Calculated properties

1. wolframite-type gallium tantalate, vacant Ga site, in the growth that favours it most: r2SCAN with HSE06 band edges formation energy with Fermi level at valence band top (charge +2) 3.64 eV, formation energy with Fermi level at valence band top (charge +1) 4.88 eV, formation energy with Fermi level at valence band top (charge -1) 7.65 eV, formation energy with Fermi level at valence band top (charge -3) 10.55 eV
2. hafnium titanium nickel silicide (Hf2TiNi4Si4) (space group Immm): r2SCAN reflectance (450 nm) 44 %, reflectance (550 nm) 50 %, reflectance (633 nm) 51 %, reflectance (650 nm) 51 %
3. C18H4F4N4S4 (space group P-1), at 3 GPa: HISS electron effective mass 1.53 m_e
4. glassy Sn0.71Al0.19Ga0.1O1.86: r2SCAN (remark: a learned potential made the glass) static dielectric constant 14.151